Computed values

When Tl<sub>2</sub>HfCl<sub>4</sub>Br<sub>2</sub> (C2/m) is calculated with r²SCAN, the volume of the conventional unit cell is 536.6 Å³ and the number of atoms in the cell is 18.
When SnTe (Cmc2<sub>1</sub>) is calculated with SCAN+rVV10, the volume of the conventional unit cell (Z = 4) is 256.7 Å³.
When CoTeBr (P3m1) is calculated with r2SCAN+rVV10, the volume of the conventional unit cell (3 atoms) is 70.38 Å³.
When YAlO<sub>3</sub> (R32) is calculated with MACE-MPA-0 (machine-learned potential), the volume of the conventional unit cell (hexagonal axes) is 351.6 Å³ and the number of atoms in the cell is 30.
We ran r²SCAN on GdHS<sub>2</sub> (P2<sub>1</sub>/m) and found that its volume of the conventional unit cell is 157.8 Å³ and its number of atoms in the cell is 8.
When AgHg<sub>2</sub>ScSe<sub>4</sub> (I-42m) is calculated with PBEsol, the volume of the conventional unit cell is 443.1 Å³, the number of atoms in the cell is 16 and the volume per atom is 27.69 Å³.
We ran r2SCAN+D3(BJ) on Tl3Al3Se4Te2 (Cm) and found that its volume of the conventional unit cell is 721.0 Å³ and its number of atoms in the cell is 24.
We ran HSE12 on LuNi<sub>4</sub>Sn (Cmmm) and found that its volume of the conventional unit cell is 176.7 Å³ and its number of atoms in the cell is 12.
We ran LDA on HfTiS<sub>4</sub> (P-3m1) and found that its volume of the conventional unit cell is 114.0 Å³ and its number of formula units Z is 1.
When rutile GeO<sub>2</sub> (P4<sub>2</sub>/mnm) is calculated with PBE, the volume of the conventional unit cell (6 atoms) is 58.54 Å³.
When YLuV<sub>2</sub>Se<sub>8</sub> (I-4) is calculated with TM, the volume of the conventional unit cell is 584.4 Å³ and the number of formula units Z is 2.
We ran PBEsol on FeIr<sub>4</sub> (I4/m) (remark: not the ground state) and found that its volume of the conventional unit cell (10 atoms) is 135.1 Å³.
When LiNbOsGe (F-43m) is calculated with N12, the volume of the conventional unit cell is 222.6 Å³ and the number of formula units Z is 4.
When Sc<sub>2</sub>MoO<sub>6</sub> (I-42m) is calculated with HSE06, the volume of the conventional unit cell is 217.5 Å³ and the number of formula units Z is 2.
When ZrSnS<sub>4</sub> (P2/m) is calculated with PBE+D3(BJ), the volume of the conventional unit cell (Z = 1) is 134.0 Å³.
When HfMoTiN<sub>3</sub> (Imm2) is calculated with PBE, the volume of the conventional unit cell is 126.7 Å³, the number of formula units Z is 2 and the volume per atom is 10.56 Å³.